When CdNi4Hf (F-43m, #216) is calculated with HSE06, the density of states within about 0.2 eV of the Fermi level is 0.509 states/eV per atom, the shear modulus (Hill average) is 73.12 GPa, the Young's modulus (Hill average) is 192.8 GPa, the elastic constant C11 is 256.5 GPa, the elastic constant C12 is 137.2 GPa and the elastic constant C44 is 83.78 GPa.
When CV2 (Pbcn) is calculated with HSE06, the theoretical band gap is 0.0 eV. Measurements on VC0.5 (alloy, orthorhombic, Pbcn) find a band gap of 0 eV (a metal, no gap).
When Au2LaCa (P2_1/m, #11) is calculated with r2SCAN, the colour CIELAB (L*) is 78, the colour CIELAB (a*) is -1, the colour CIELAB (b*) is 25 and the colour CIELAB (C*) is 25.
We ran r2SCAN+rVV10 shifted to the HSE06 gap on C12H12CdI2N2 (C2/c, #15) and found that its refractive index at long wavelengths is 1.91, its electronic permittivity is 3.66, its refractive index at 589 nm is 1.99, its birefringence at long wavelengths is 0.360, its birefringence at 589 nm is 0.437 and its Abbe number is 14.
When GaY3C3 (Pmma, #51) is calculated with r2SCAN, the wavelength (dip in reflectance) is 610 nm and the reflectance (dip in reflectance) is 38 %.
We ran r2SCAN+rVV10 on Fr2PdTe2 (Immm) and found that its energy above hull is 0.0 meV/atom, its density is 6.84 g/cm³ and its formation energy with spin-orbit coupling is -0.922 eV/atom.
We ran r2SCAN on GaZnCo2 (P4/mmm, #123) and found that its mean spins with what they induce (Co) is 0.99 μB.
When a GaN/In0.0625Al0.1875Ga0.75N heterostructure, strained to In0.0625Al0.9375N (0001) is calculated with HSE06 with spin–orbit coupling (remark: this method failed a lab check: barrier for holes), the hole barrier from the first layer into the second is 0.0462 eV.
When Y8PtAs3Te4 (R-3m) is calculated with r2SCAN+rVV10, the net magnetic moment is 0.1 μB/atom.
When Co replacing Al (Co_Al) in Al3BC3 (P6_3cm, #185) (Wyckoff 6c, x = 0.35, y = 0, z = 0.89, in the chemical potential limit that most favors the defect) is calculated with r2SCAN with HSE06 band edges, the formation energy with Fermi level in mid gap is 3.04 eV.
When the neutral O interstitial (O_i) in A15 PtTa3 (supercell of 32 atoms) is calculated with HSE06, the density of states within about 0.4 eV of the Fermi level is 0.676 states/eV per atom.
We ran r2SCAN on HfNiON (P2_1/m, #11) and found that its log moment slope with log volume is 8.65 and its hydrostatic bulk modulus is 173 GPa.
We ran r2SCAN+rVV10 with HSE06 band edges on a Dy2O2Te(101)/YOF(0001) heterostructure (remark: 4f levels left out) and found that its valence offset (film less substrate) is 4.30 eV and its conduction offset (film less substrate) is -0.69 eV.
When Ag2BC2 (I4/mmm) is calculated with optB88-vdW, the volume is 13 Å³/atom.
When Mg3Zr12Zn (P4/mmm) is calculated with r2SCAN, the superconducting gap is 0.26 meV, the gap spread is 49 %, the London penetration depth is 100 nm, the coherence length is 120 nm, the Sommerfeld coefficient with phonon enhancement is 49 mJ/(K² mol of formula units) and the states of both spins at Fermi level is 0.83 per eV per atom.
We ran r2SCAN on HfY5N6 (C2/m, #12) and found that its shear modulus is 140 GPa, its Young's modulus is 335 GPa, its Poisson ratio is 0.20, its density is 6.99 g/cm³, its hydrostatic bulk modulus is 186 GPa and its universal anisotropy index is 0.00.
We ran r2SCAN on Zn15Rh2Sr2 (R-3m, #166) and found that its formation energy is -0.3 eV/atom.
When InRuSc2 (P4/mmm, #123) is calculated with r2SCAN, the mean Bader charge (Sc) is 1.47 e, the mean Bader charge (Ru) is -1.92 e and the mean Bader charge (In) is -1.01 e.
We ran r2SCAN on Zr4MgSc3 (P-1, #2) and found that its states at the Fermi level is 1.07 per eV per atom.
When C3H8N10O4 (P-1, #2) is calculated with r2SCAN with spin–orbit coupling, the valence spin splitting is 0.00 meV, the valence spin splitting coefficient α is 0.00 eV Å, the conduction spin splitting is 0.00 meV and the conduction spin splitting coefficient α is 0.00 eV Å.
We ran r2SCAN on ordered Hf0.75Zr0.25O2 (P-42m, #111) and found that its theoretical band gap is 5.0 eV.
We ran r2SCAN on a neutral missing O atom (V_O) in NbBiBaO6 (P-31c, #163) (O-rich limit) and found that its formation energy is 1.0 eV.
When RuLiCl6 (C2/m, #12) is calculated with r2SCAN+rVV10, the electron mass (at 2° from [101]) is 1.7 m_e, the electron mass (along b) is 8.3 m_e and the electron mass (at 3° from [10−1]) is 8.7 m_e.
When GaRhFeTi (F-43m, #216) (temp. 600 K) is calculated with r2SCAN, the cubic forces at classical thermal displacements percent of harmonic is 17, the four phonon percent of heat carrying phonons scattering is 14 and the tunnelling percent of conductivity is 1.
We ran r2SCAN with hybrid band edges on a-Al0.6Mg0.4O0.95N0.24 on a 4H-SiC substrate (remark: a learned potential made the glass; this method failed a lab check: barrier for electrons) and found that its electron barrier is 0.314 eV.
We ran r2SCAN on SnNiRe (F-43m, #216) and found that its density of states within about 0.4 eV of the Fermi level is 0.494 states/eV per atom, its spin polarisation near the Fermi level is 3.49 % and its largest spin moment on one atom is 2.293 μB.
We ran r2SCAN on Ga2PdEr (Cmcm, #63) and found that its shear modulus is 56.5 GPa, its Young's modulus is 145 GPa, its Poisson ratio is 0.28, its density is 9.57 g/cm³, its hydrostatic bulk modulus is 111 GPa and its universal anisotropy index is 0.52.
We ran r2SCAN+rVV10 on CdNaSb (Pnma, #62) and found that its isochoric specific heat at 298 K is 0.284 J/(g K).
We ran r2SCAN with HSE06 band edges on interstitial Zr (Zr_i) in ordered Hf0.5Zr0.5O2 (P2_1, #4) (remark: further charges may be stable) and found that its transition level above valence band (+3/+2) is 3.55 eV, its transition level below conduction band (+3/+2) is 2.15 eV, its transition level above valence band (+2/+1) is 3.73 eV and its transition level below conduction band (+2/+1) is 1.98 eV.
When CuMg2Y2 (Ibam, #72) is calculated with r2SCAN, the formation energy is -0.1 eV/atom.
We ran HSE06 with spin–orbit coupling on electron carriers in MoSc6O12 (R-3, #148) (remark: The electrons are so heavy that they may hop rather than move in bands, which the calculation assumes) and found that its highest power factor over relaxation time (300 K) is 6.9 ×10¹⁰ W/(m K² s), its highest power factor over relaxation time (600 K) is 6.1 ×10¹⁰ W/(m K² s) and its highest power factor over relaxation time (900 K) is 6.1 ×10¹⁰ W/(m K² s).
We ran r2SCAN on IrTc on amorphous Al2O3 (remark: a learned potential made the glass) and found that its work function of the parted electrode is 4.61 eV and its unrelaxed work of separation is 1.95 J/m².